Crystal; Symmetry; Case; experiment; Method; Remark; Result
Ir3Re; P63/mmc, hexagonal; -; -; HSE06; without LO-TO splitting; top zone-centre optical mode 194 cm⁻¹
ScY3Ca3S8; R-3m, rhombohedral; -; -; r²SCAN; -; "electric field gradient Vzz at Sc -0.24 ×10²¹ V/m²; EFG asymmetry parameter η at the Sc site 0.00; magnitude of e²qQ/h at the Sc site 1.29 MHz; highest-frequency Sc NQR line 0.276 MHz"
KTeF5; Pbcm, orthorhombic; -; -; HSE06; -; calculated band gap 6.88 eV
InZnY; C2/m, monoclinic; -; -; PBEsol; -; density of states within about 0.2 eV of the Fermi energy 0.711 states/eV per atom
Cd4ZnS5; R3m; (11-20) surface, 6.1 Å film; -; PBEsol; -; surface ionization energy 5.91 eV
AlF3; R3m; -; AlF3 (R-3c): band gap = 11.0 eV (approximate value); DD-r2SCANH; -; calculated band gap 13.19 eV
MgInRhO4; P4122; at 600 K; -; r²SCAN; -; "phonon thermal conductivity along the a axis 9.9 W/mK; κph ∥ b 9.9 W/mK; lattice thermal conductivity κl in the c direction 12 W/mK"
Y3CeK4S8; R-3m, rhombohedral; -; -; r2SCAN+rVV10 shifted to the HSE06 gap; -; "long-wavelength refractive index 2.00; ion-clamped dielectric constant 3.99; RI at 589 nm 2.05; long-wavelength refractive-index anisotropy 0.083; birefringence at a wavelength of 589 nm 0.095; constringence 26"
PtTiP; P-62m, hexagonal; -; -; r²SCAN; -; E_f -1.01 eV atom⁻¹
ordered Ba0.0625Sr0.0625Ca0.875; Amm2, orthorhombic; -; -; r²SCAN; -; "unscreened plasma frequency 1.91 eV; r.m.s. Fermi speed 2.63 ×10⁵ m/s; electrical resistivity times electron MFP 39.4 ×10⁻¹⁶ Ω m²; plasma frequency along the direction where it is lowest 1.86 eV; largest intraband plasma frequency 1.95 eV; product of bulk resistivity and mean free path (ρ0λ) along the optimal axis 38.2 ×10⁻¹⁶ Ω m²"
WAl4; Cm; at 300 K; -; r²SCAN; "metallic, and in good metals electrons carry most of the heat; the lattice part leaves out scattering by electrons, so may be too high"; "lattice thermal conductivity (kL) 4.6 W/mK; lattice thermal conductivity κl in the absence of isotopic disorder 4.7 W/mK; lattice thermal conductivity κL for 100 nm grains 3.3 W/mK; lattice thermal diffusivity 2.0 mm²/s; isochoric heat capacity per unit volume 2.30 MJ/(m³ K); heat-capacity-weighted mean anharmonic linewidth relative to frequency (%) 1.6"
InSrKTe3; Cmcm, orthorhombic; -; -; r2SCAN+rVV10; -; "E above hull 53 meV/atom; crystal binding energy relative to isolated atoms 3.39 eV atom⁻¹; crystallographic density Dx 4.60 g/cm^3; ΔEf with SOC -1.210 eV atom⁻¹"
melt-quenched amorphous aluminum barium oxynitride (Al0.61Ba0.39O0.998N0.204); -; -; -; r2SCAN+rVV10; a learned potential made the glass; "dens. 4.274 g/cm^3; elastic modulus (E) 81.114 GPa; average cation coordination number 5.150; average bond length d_avg 2.319 Å; per-atom formation energy -2.851 eV atom⁻¹"
CrNbN; P4/nmm; -; -; r²SCAN; -; magnetic moment 0.00 μ_B/atom
SnGaIr2Fe4; P-4m2, tetragonal; in the unit cell of Fe4Ir2GaGe; -; HSE06; -; "density of states within about 0.2 eV of the Fermi energy 0.264 states/eV per atom; spin polarization near the Fermi level 8.39 %; maximum site-projected spin moment 3.320 μB"
RhW2; I4/mmm, tetragonal; -; -; r²SCAN; -; "mean Bader effective charge QB of W 0.36 e; mean Bader effective charge QB of Rh -0.72 e"
ZrCuP2; P4/nmm, tetragonal; -; -; LDA; doubtful: the average over energy may be far from the value at the Fermi level itself, and can even change the other way; density of states within about 0.2 eV of the Fermi energy 0.325 states/eV per atom
Sr2PtAl; R3m; -; -; HSE06; -; θD from the mean sound velocity 116.7 K
SrCaMnS3; Pnma; -; -; r²SCAN; -; magnetic moment 0.00 μ_B/atom
SrCaO2; I41/amd; +3% uniaxial strain along [110]; -; r²SCAN; -; "softest optical mode frequency at q = 0 (negative if unstable) 135.3 cm⁻¹; mean clamped-ion dielectric constant 3.521; directionally averaged long-wavelength refractive index 1.877"
Ag2LaCa4; P21/m, monoclinic; -; -; r²SCAN; -; "mean Bader effective charge QB of Ca 1.05 e; mean Bader effective charge QB of La 0.66 e; mean Bader effective charge QB of Ag -2.44 e"
CuZn(110) on a W-terminated WC(0001) (tungsten carbide type) substrate; -; -; -; r2SCAN+rVV10; -; "work of separation 3.92 J/m^2; work of adhesion (lesser of the work of separation and twice the metal surface energy) 3.23 J/m^2; equilibrium contact angle 0 deg; interlayer distance at the interface 2.20 Å"
Zn5Au5Ca2; Pmmm, orthorhombic; -; -; r²SCAN; -; volume 18.7 Å3/atom
A15 RhCr3; -; Ca on the Cr site, 1 in every 24 substituted; -; r²SCAN; doubtful; "density of states within about 0.4 eV of the Fermi energy 0.936 states/eV per atom; spin polarization near the Fermi level 4.69 %; total spin moment ms of the cell 5.584 μB; maximum site-projected spin moment 2.973 μB"